First-principles data

YSc4Ir5 (P4/mmm), ε_biax = +1.6% in the (001) plane / r2SCAN (remark: doubtful: the k-mesh, or the interpolation on it, may be too coarse) / ΔE vs. the undeformed cell 8.194 meV atom⁻¹ / average of the two in-plane principal stresses (tension taken as positive) 4.555 GPa
Al3PAs2 (P3m1), -1% strain applied along the [1-100] axis / PET-OMAD-S (machine-learned potential) / ΔE vs. the undeformed cell 0.709 meV atom⁻¹ / longitudinal stress in uniaxial tension (+) or compression (−) -1.020 GPa
Cd3Hg2Se5 (R3m), ε_biax = +1% in the (10-10) plane / PET-OMat-S (machine-learned potential) / ΔE vs. the undeformed cell 1.203 meV atom⁻¹ / average of the two in-plane principal stresses (tension taken as positive) 0.628 GPa
Ba2HfS2Se2 (I4/mmm), +2.4% biaxial strain in the (001) plane / r2SCAN / ΔE vs. the undeformed cell 13.44 meV atom⁻¹ / average of the two in-plane principal stresses (tension taken as positive) 2.930 GPa
PuPt2Si2 (P4/nmm), ε_biax = +1.5% in the (001) plane / PET-OMat-S (machine-learned potential) (remark: not the ground state) / ΔE vs. the undeformed cell 3.329 meV atom⁻¹ / average of the two in-plane principal stresses (tension taken as positive) 1.896 GPa
TiSnO4 (I-4m2), ε_biax = +3% in the (001) plane / LDA / ΔE vs. the undeformed cell 16.85 meV atom⁻¹ / average of the two in-plane principal stresses (tension taken as positive) 7.366 GPa
D022 VAl3 (I4/mmm), +1.6% strain applied along the [100] axis / MACE-MPA-0 (machine-learned potential) / ΔE vs. the undeformed cell 0.985 meV atom⁻¹ / longitudinal stress in uniaxial tension (+) or compression (−) 1.419 GPa
magnetite (Fe3O4) (Fd-3m), +1.5% uniaxial strain along [001] / SevenNet-0 (machine-learned potential) / ΔE vs. the undeformed cell 0.638 meV atom⁻¹ / longitudinal stress in uniaxial tension (+) or compression (−) 1.265 GPa